Simulation summary

| Formula | Symmetry | System | Method | Remark | Result | measured |
|---|---|---|---|---|---|---|
| monoclinic Nb₂NiSe₄S₂ | #12 | - | r2SCAN+rVV10 | - | permittivity at 633 nm (ε1) 12; permittivity at 633 nm (ε2) 10 | - |
| a-Ga₀.₄₃In₀.₂₆Zn₀.₁₈Sn₀.₁₃O₁.₄₇₅ | - | - | r2SCAN+rVV10 | a learned potential made the glass | density 5.878 g/cm³; Young's modulus 112.040 GPa; mean coordination of the cations 4.889; mean bond length 2.007 Å; formation energy -1.838 eV/atom | - |
| triclinic C₁₆H₈Cl₂N₂O₂S₂ | #2 | - | r2SCAN+rVV10 | - | electron effective mass 2.20 m_e | - |
| Co2SbTe3 | Pm | - | r2SCAN meta-GGA | metallic, and in good metals electrons carry most of the heat | bulk over shear modulus 1.53; longitudinal sound speed 4.51 km/s; transverse sound speed 2.66 km/s; mean sound speed 2.95 km/s; Debye temperature 316 K; minimum lattice thermal conductivity 0.71 W/(m K) | - |
| orthorhombic Ca₂TaWN₅ | #36 | - | r2SCAN meta-GGA | - | refractive indices for light polarised (along a) 2.864; refractive indices for light polarised (along b) 2.700; refractive indices for light polarised (along c) 2.317 | - |
| monoclinic BaZn₂(AsO₄)₂ | #14 | Ba_Zn, atomic position 4e: 0.43, 0.08, 0.72 | DD-RSH-CAM | - | transition level above valence band (+2/+1) 1.10 eV; transition level below conduction band (+2/+1) 6.76 eV; transition level above valence band (+1/0) 2.44 eV; transition level below conduction band (+1/0) 5.42 eV | - |
| Sn2Te2Se | R-3m | - | r2SCAN+rVV10 | - | reflectance (450 nm) 43 %; reflectance (550 nm) 36 %; reflectance (633 nm) 49 %; reflectance (650 nm) 49 % | - |
| Kr | Im-3m | - | r2SCAN+rVV10 | - | volume 44.4 Å³/atom | - |
| monoclinic HfMoZr₄N₆ | #6 | +1.2% uniaxial deformation along [001] | HISS+SOC | - | density of states within about 0.4 eV of the Fermi level 0.252 states/eV per atom | - |
| hexagonal CaRh₂Zn₃ | #191 | - | r2SCAN meta-GGA | - | permittivity at 633 nm (ε1) -4.8; permittivity at 633 nm (ε2) 15 | - |
| FeCoAu2 | P4mm | - | PET-OMat, harmonic, on a structure that the potential relaxed and DFT didn't | - | lowest optical phonon at Γ (negative if imaginary) by a learned potential 1 cm⁻¹; highest phonon at Γ without the LO shift by a learned potential 282 cm⁻¹; lowest phonon among the waves that double the cell (negative if imaginary) by a learned potential 1 cm⁻¹; most imaginary phonon (negative, or 0 if there is none) by a learned potential 0 cm⁻¹; top of the phonon spectrum by a learned potential 298 cm⁻¹; mean phonon frequency by a learned potential 140 cm⁻¹ | - |
| rhombohedral YScSeS | #160 | - | r2SCAN meta-GGA | - | formation energy -2.03 eV/atom | - |
| orthorhombic GdUTe₆ | #38 | - | r2SCAN+rVV10 | - | energy above hull 0.0 meV/atom; cohesive energy 4.12 eV/atom; density 7.90 g/cm³; formation energy with spin-orbit coupling -0.946 eV/atom | - |
| In0.4375Al0.5625P/AlAs0.8125Sb0.1875 on GaAs(110) | - | - | HSE06 + spin-orbit coupling | - | electron barrier from the first layer into the second -0.127 eV; hole barrier from the first layer into the second -0.668 eV; calculated first layer's gap 2.196 eV; calculated second layer's gap 1.402 eV | - |
| trigonal KPbNpCl₆ | #163 | - | HSE06 hybrid DFT | - | calculated least direct gap 3.81 eV | - |
| monoclinic CdC₆H₆O₆N₂·5H₂O | #15 | - | r2SCAN+rVV10 | - | density 2.18 g/cm³; energy above competing phases 83 meV/atom; cohesive energy 4.37 eV/atom | - |
| MgZr2N3 | Pnma | - | HSE06 hybrid DFT | - | calculated band gap 0.00 eV | - |
| ZrS2 | R-3m | Ta on Zr's site | r2SCAN+rVV10 with HSE06 band edges | further charges may be stable | unpaired electrons (charge +1) 0.00; unpaired electrons (charge 0) 1 | - |
| ZnPS₃/GaS bilayer | - | - | r2SCAN+rVV10 | - | binding energy 13.11 meV/Å²; spacing 3.588 Å; interface dipole 0.022 eV | - |
| tetragonal TiFePd₂ | #123 | - | r2SCAN meta-GGA | - | shear modulus 85.4 GPa; Young's modulus 220 GPa; Poisson ratio 0.29; density 9.22 g/cm³; hydrostatic bulk modulus 172 GPa; universal anisotropy index 0.90 | - |
| brookite (titania) | - | +1.5% isotropic strain within the (001) plane | r2SCAN meta-GGA | - | calculated smallest direct gap 2.654 eV | unstrained TiO2 (brookite, Pbca): band gap = 3.2 eV |
| orthorhombic Cd₂Zn₄S₃Se₃ | #25 | Te_Se (site 2 of 3), site fraction 1/6 | HSE06 hybrid DFT | - | substitution energy 0.66 eV | - |
| Hf2Ni2Si3 | Cmcm | (010) surface, no spin | r2SCAN meta-GGA | - | surface energy 1.37 J/m2 | - |
| rhombohedral Sc₂MgPd₄Ga | #166 | - | r2SCAN meta-GGA | - | reflectance (450 nm) 33 %; reflectance (550 nm) 39 %; reflectance (633 nm) 47 %; reflectance (650 nm) 53 % | - |
| tetragonal KBaPuBr₆ | #102 | - | r2SCAN+U | - | magnetic moment 0.56 μB/atom | - |
| rhombohedral Sr₃LuFeO₆ | #167 | - | HSE06 hybrid DFT | - | sizes of the largest moments within atomic spheres (Fe) 4.01 μB; sizes of the largest moments within atomic spheres (O) 0.11 μB | - |
| Ca2Ti6O11N2 | Cm | - | r2SCAN meta-GGA | - | electrons per atom (filled shells, Ti 3d) 2.0; band centre from the valence band top (filled shells, Ti 3d) -3.66 eV; electrons per atom (filled shells, O 2p) 5.0; band centre from the valence band top (filled shells, O 2p) -3.21 eV; electrons per atom (filled shells, N 2p) 4.1; band centre from the valence band top (filled shells, N 2p) -2.05 eV | - |
| rhombohedral AlB₄NP₄ | #160 | P = 5 GPa | r2SCAN meta-GGA | - | density of states within about 0.2 eV of the Fermi level 0.151 states/eV per atom | - |
| monoclinic Ca₄MgNi₃Si₈O₂₄ | #5 | - | r2SCAN+U | - | largest spin moment within a sphere 1.73 μB | - |
| triclinic Na₂Ir(OH)₆ | #2 | - | r2SCAN+rVV10 | - | elastic constant (C45) -3.2 GPa; elastic constant (C46) 0.2 GPa; elastic constant (C56) 0.6 GPa | - |
| Fdd2 Ba3P4(110) on Pnnm In4Se3(010) | - | - | r2SCAN+rVV10 | - | work of separation 0.620 J/m²; shortest distance across 2.57 Å; interface dipole -1.60 eV | - |
| monoclinic BaHI₃O₉ | #14 | Baᵢ | r2SCAN with HSE06 band edges | further charges may be stable | transition level above valence band (+2/0) 2.66 eV; transition level below conduction band (+2/0) 2.08 eV | - |